Computed values

CaSiAs2S6 (P21/c) by r2SCAN => computed smallest direct gap 2.24 eV